F₁₁InTa₂ (Ibam, no. 72) | r2SCAN (remark: has imaginary modes) | most imaginary phonon frequency -38 cm-1 | highest phonon frequency 700 cm-1
Ag₂CuF₄ (Cmmm, no. 65) | r2SCAN (remark: has imaginary modes) | most imaginary phonon frequency -202 cm-1 | highest phonon frequency 510 cm-1 | highest longitudinal phonon frequency at gamma 510 cm-1
Mg2ZrTiN4 (P2/m) | r2SCAN (remark: has imaginary modes) | most imaginary phonon frequency -189 cm-1 | highest phonon frequency 709 cm-1
AsO₅Te (C2/c, no. 15) | r2SCAN (remark: has imaginary modes) | most imaginary phonon frequency -622 cm-1
MgMn₂O₈ (P-3m1, no. 164) | r2SCAN+rVV10 (remark: has imaginary modes) | most imaginary phonon frequency -47 cm-1 | highest phonon frequency 1066 cm-1 | highest longitudinal phonon frequency at gamma 1065 cm-1
Ag₂GeHgO₄ (Fmm2, no. 42) | r2SCAN (remark: has imaginary modes) | most imaginary phonon frequency -34 cm-1
F₆FeY (Fm-3m, no. 225) | r2SCAN+U (remark: has imaginary modes) | most imaginary phonon frequency -24 cm-1 | highest phonon frequency 635 cm-1